r2SCAN+D3(BJ) run on Nb2Sn3Te10 (C2/m) finished: cell volume V = 918.8 Å³, number of atoms in the cell = 30
r2SCAN+rVV10 run on CuIn3Se5 (P1) finished: cell volume V = 240.0 Å³, number of atoms in the cell = 9
DFT-PBEsol run on Li2CaBaP2 (P-3m1) finished: cell volume V = 128.0 Å³, number of formula units Z = 1
DFT-PBE run on IrCoSi4 (R-3m) finished: cell volume V (hexagonal axes, Z = 6) = 511.2 Å³
DFT-r2SCAN run on MnMoC (P21/c) finished: cell volume V = 139.7 Å³, number of atoms in the cell = 12
PET-MAD-S 1.6 (machine-learned potential) run on GaBAs2 (Pmn21) finished: cell volume V (8 atoms) = 141.8 Å³
DFT-r2SCAN run on AlSc8 (I4/mmm) finished: cell volume V = 428.4 Å³, number of atoms in the cell = 18
r2SCAN+rVV10 run on AuPtSe3 (P2/m) finished: cell volume V (10 atoms) = 253.8 Å³